{"formula": "Ba3Te2Se", "sg": "P-3m1", "case": "at 300 K", "xc": "r²SCAN+rVV10", "median free path ℓ of the phonons that carry heat [nm]": 28, "median group speed of heat-conducting phonon modes [km s⁻¹]": 1.6, "median relaxation time of heat-carrying phonons [ps]": 15}
{"formula": "BaAl2P2", "sg": "P21/c", "case": "at 600 K", "xc": "DFT-r2SCAN", "median free path ℓ of the phonons that carry heat [nm]": 44, "median group speed of heat-conducting phonon modes [km s⁻¹]": 2.6, "median relaxation time of heat-carrying phonons [ps]": 12}
{"formula": "YCe3Tl4S8", "sg": "R-3m", "case": "evaluated at temperature T = 300 K", "xc": "r²SCAN+rVV10", "median free path ℓ of the phonons that carry heat [nm]": 10, "median group speed of heat-conducting phonon modes [km s⁻¹]": 1.6, "median relaxation time of heat-carrying phonons [ps]": 5.4}
{"formula": "HfSe2O6", "sg": "R3", "case": "evaluated at temperature T = 300 K", "xc": "r²SCAN+rVV10", "median free path ℓ of the phonons that carry heat [nm]": 16, "median group speed of heat-conducting phonon modes [km s⁻¹]": 2.3, "median relaxation time of heat-carrying phonons [ps]": 7.7}
{"formula": "Sr3AsP", "sg": "P21/c", "case": "evaluated at temperature T = 300 K", "xc": "r²SCAN+rVV10", "median free path ℓ of the phonons that carry heat [nm]": 26, "median group speed of heat-conducting phonon modes [km s⁻¹]": 2.0, "median relaxation time of heat-carrying phonons [ps]": 11}
{"formula": "TiSe5", "sg": "Cmcm", "case": "evaluated at temperature T = 300 K", "xc": "r²SCAN+rVV10", "median free path ℓ of the phonons that carry heat [nm]": 20, "median group speed of heat-conducting phonon modes [km s⁻¹]": 2.0, "median relaxation time of heat-carrying phonons [ps]": 10}
{"formula": "InLiP2O7", "sg": "P21", "case": "evaluated at temperature T = 300 K", "xc": "DFT-r2SCAN", "median free path ℓ of the phonons that carry heat [nm]": 46, "median group speed of heat-conducting phonon modes [km s⁻¹]": 3.0, "median relaxation time of heat-carrying phonons [ps]": 13}
{"formula": "NiGaF6", "sg": "R-3", "case": "at 300 K", "xc": "r²SCAN+U", "median free path ℓ of the phonons that carry heat [nm]": 23, "median group speed of heat-conducting phonon modes [km s⁻¹]": 3.4, "median relaxation time of heat-carrying phonons [ps]": 6.5}
{"formula": "Mg6ZrO8", "sg": "Fm-3m", "case": "at 600 K", "xc": "DFT-r2SCAN", "median free path ℓ of the phonons that carry heat [nm]": 21, "median group speed of heat-conducting phonon modes [km s⁻¹]": 4.9, "median relaxation time of heat-carrying phonons [ps]": 3.2}
{"formula": "VNb2Ba3O9", "sg": "P-3m1", "case": "evaluated at temperature T = 300 K", "xc": "r²SCAN+U", "median free path ℓ of the phonons that carry heat [nm]": 62, "median group speed of heat-conducting phonon modes [km s⁻¹]": 3.1, "median relaxation time of heat-carrying phonons [ps]": 19}
{"formula": "Cr4OF11", "sg": "C2", "case": "evaluated at temperature T = 300 K", "xc": "r²SCAN+U", "median free path ℓ of the phonons that carry heat [nm]": 38, "median group speed of heat-conducting phonon modes [km s⁻¹]": 3.8, "median relaxation time of heat-carrying phonons [ps]": 9.4}
{"formula": "Mg6Ge2Si", "sg": "Immm", "case": "at 600 K", "xc": "DFT-r2SCAN", "median free path ℓ of the phonons that carry heat [nm]": 13, "median group speed of heat-conducting phonon modes [km s⁻¹]": 3.3, "median relaxation time of heat-carrying phonons [ps]": 3.8}
{"formula": "MoZrGaO6", "sg": "P42nm", "case": "evaluated at temperature T = 300 K", "xc": "r²SCAN+U", "median free path ℓ of the phonons that carry heat [nm]": 8.4, "median group speed of heat-conducting phonon modes [km s⁻¹]": 3.6, "median relaxation time of heat-carrying phonons [ps]": 2.4}
{"formula": "ZrLu2O5", "sg": "Cmcm", "case": "evaluated at temperature T = 300 K", "xc": "DFT-r2SCAN", "median free path ℓ of the phonons that carry heat [nm]": 84, "median group speed of heat-conducting phonon modes [km s⁻¹]": 2.8, "median relaxation time of heat-carrying phonons [ps]": 24}
{"formula": "MgCaLiSiN3", "sg": "C2/m", "case": "evaluated at temperature T = 600 K", "xc": "DFT-r2SCAN", "median free path ℓ of the phonons that carry heat [nm]": 3.8, "median group speed of heat-conducting phonon modes [km s⁻¹]": 4.3, "median relaxation time of heat-carrying phonons [ps]": 0.89}
{"formula": "SrGa2P2", "sg": "R-3m", "case": "at 600 K", "xc": "DFT-r2SCAN", "median free path ℓ of the phonons that carry heat [nm]": 23, "median group speed of heat-conducting phonon modes [km s⁻¹]": 2.8, "median relaxation time of heat-carrying phonons [ps]": 7.1}
{"formula": "YbNbO4", "sg": "C2/c", "case": "at 300 K", "xc": "DFT-r2SCAN", "median free path ℓ of the phonons that carry heat [nm]": 23, "median group speed of heat-conducting phonon modes [km s⁻¹]": 2.8, "median relaxation time of heat-carrying phonons [ps]": 6.6}
{"formula": "TaAlO4", "sg": "I41md", "case": "evaluated at temperature T = 600 K", "xc": "DFT-r2SCAN", "median free path ℓ of the phonons that carry heat [nm]": 12, "median group speed of heat-conducting phonon modes [km s⁻¹]": 3.0, "median relaxation time of heat-carrying phonons [ps]": 3.8}
{"formula": "In3Cs", "sg": "I-4m2", "case": "evaluated at temperature T = 300 K", "xc": "DFT-r2SCAN", "median free path ℓ of the phonons that carry heat [nm]": 20, "median group speed of heat-conducting phonon modes [km s⁻¹]": 1.4, "median relaxation time of heat-carrying phonons [ps]": 12}
{"formula": "RuAsTe", "sg": "P21/c", "case": "at 600 K", "xc": "DFT-r2SCAN", "median free path ℓ of the phonons that carry heat [nm]": 39, "median group speed of heat-conducting phonon modes [km s⁻¹]": 2.7, "median relaxation time of heat-carrying phonons [ps]": 13}
{"formula": "BiSiSe3", "sg": "R-3", "case": "evaluated at temperature T = 300 K", "xc": "r²SCAN+rVV10", "median free path ℓ of the phonons that carry heat [nm]": 60, "median group speed of heat-conducting phonon modes [km s⁻¹]": 1.8, "median relaxation time of heat-carrying phonons [ps]": 32}
{"formula": "SnLa2O2S3", "sg": "Pnma", "case": "evaluated at temperature T = 300 K", "xc": "DFT-r2SCAN", "median free path ℓ of the phonons that carry heat [nm]": 20, "median group speed of heat-conducting phonon modes [km s⁻¹]": 2.4, "median relaxation time of heat-carrying phonons [ps]": 8.7}
{"formula": "PaOI2", "sg": "R3m", "case": "at 600 K", "xc": "r²SCAN+rVV10", "median free path ℓ of the phonons that carry heat [nm]": 13, "median group speed of heat-conducting phonon modes [km s⁻¹]": 1.9, "median relaxation time of heat-carrying phonons [ps]": 6.1}
{"formula": "In2SbP", "sg": "I-42d", "case": "at 600 K", "xc": "r²SCAN+rVV10", "median free path ℓ of the phonons that carry heat [nm]": 190, "median group speed of heat-conducting phonon modes [km s⁻¹]": 2.2, "median relaxation time of heat-carrying phonons [ps]": 92}
{"formula": "VFeO4", "sg": "Cmcm", "case": "evaluated at temperature T = 300 K", "xc": "r²SCAN+U", "median free path ℓ of the phonons that carry heat [nm]": 41, "median group speed of heat-conducting phonon modes [km s⁻¹]": 3.4, "median relaxation time of heat-carrying phonons [ps]": 9.6}
{"formula": "InSe3", "sg": "P1", "case": "evaluated at temperature T = 300 K", "xc": "r²SCAN+rVV10", "median free path ℓ of the phonons that carry heat [nm]": 22, "median group speed of heat-conducting phonon modes [km s⁻¹]": 1.4, "median relaxation time of heat-carrying phonons [ps]": 13}
{"formula": "C12A7 electride (Al7Ca6O16)", "case": "evaluated at temperature T = 600 K", "xc": "DFT-r2SCAN", "median free path ℓ of the phonons that carry heat [nm]": 37, "median group speed of heat-conducting phonon modes [km s⁻¹]": 4.3, "median relaxation time of heat-carrying phonons [ps]": 5.5}
{"formula": "Tb2SrO4", "sg": "Pnma", "case": "evaluated at temperature T = 600 K", "xc": "DFT-r2SCAN", "median free path ℓ of the phonons that carry heat [nm]": 11, "median group speed of heat-conducting phonon modes [km s⁻¹]": 2.6, "median relaxation time of heat-carrying phonons [ps]": 3.6}
{"formula": "MgZrN2", "sg": "R-3m", "case": "at 300 K", "xc": "DFT-r2SCAN", "median free path ℓ of the phonons that carry heat [nm]": 33, "median group speed of heat-conducting phonon modes [km s⁻¹]": 4.7, "median relaxation time of heat-carrying phonons [ps]": 6.2}
{"formula": "IrMgAgF6", "sg": "P-31c", "case": "evaluated at temperature T = 300 K", "xc": "DFT-r2SCAN", "median free path ℓ of the phonons that carry heat [nm]": 8.5, "median group speed of heat-conducting phonon modes [km s⁻¹]": 1.7, "median relaxation time of heat-carrying phonons [ps]": 5.4}
{"formula": "Sr3Al3NbSi2O14", "sg": "P321", "case": "at 300 K", "xc": "DFT-r2SCAN", "median free path ℓ of the phonons that carry heat [nm]": 14, "median group speed of heat-conducting phonon modes [km s⁻¹]": 2.9, "median relaxation time of heat-carrying phonons [ps]": 5.2}
{"formula": "half-Heusler PtHoSb", "case": "evaluated at temperature T = 300 K", "xc": "DFT-r2SCAN", "median free path ℓ of the phonons that carry heat [nm]": 26, "median group speed of heat-conducting phonon modes [km s⁻¹]": 1.8, "median relaxation time of heat-carrying phonons [ps]": 14}